{"compound": "BeHf(001)", "space_group": "Cmcm", "system": "BeHf-terminated, with BeHf beneath", "method": "r2SCAN", "outer atoms move out from slab middle (Hf) [Å]": -0.09, "outer atoms move out from slab middle (Be) [Å]": -0.03}
{"compound": "Rh5Ge3", "system": "(100) film, approx. thickness 14 Å, Au instead of the outermost Rh", "method": "optPBE-vdW", "work function [eV]": 4.80}
{"compound": "RhCo2Zr3", "space_group": "Cmmm", "method": "r2SCAN+SOC", "magnetic hardness parameter": 0.64, "bound on the energy product [kJ/m³]": 19, "spin magnetisation [T]": 0.31}
{"compound": "La2H2TeSe", "space_group": "P-3m1", "method": "r2SCAN", "field gradient Vzz (La) [×10²¹ V/m²]": 7.45, "field gradient's asymmetry (La)": 0.00, "quadrupole coupling size (La) [MHz]": 37.1, "highest NQR line (La) [MHz]": 7.95, "field gradient Vzz (H) [×10²¹ V/m²]": -0.34, "field gradient's asymmetry (H)": 0.00}
{"compound": "V2Ag2O7", "space_group": "C2/m", "method": "r2SCAN shifted to the HSE06 gap", "refractive index at long wavelengths": 2.61, "electronic permittivity": 6.83, "refractive index at 589 nm": 3.65, "birefringence at long wavelengths": 0.987, "birefringence at 589 nm": 2.365, "onset of direct absorption at 1 per μm [eV]": 1.99}
{"compound": "BaMnPF", "space_group": "P4/nmm", "method": "r2SCAN", "rms displacement at 298 K (F, c) [Å]": 0.112, "rms displacement at 298 K (F, perpendicular to c) [Å]": 0.105}
{"compound": "MoTiSi2C4", "space_group": "P3m1", "method": "HSE06", "lowest optical phonon at the zone centre (negative if imaginary) [cm⁻¹]": 107.8}
{"compound": "amorphous germanium-tellurium-selenium (34 at.% Ge, 37 at.% Te and 29 at.% Se)", "method": "r2SCAN+rVV10", "remark": "a learned potential made the glass; this method failed its lab check; its conductivities tend to be low", "Allen-Feldman thermal conductivity at 300 K [W/(m K)]": 0.142, "thermal diffusivity at 300 K [mm²/s]": 0.113}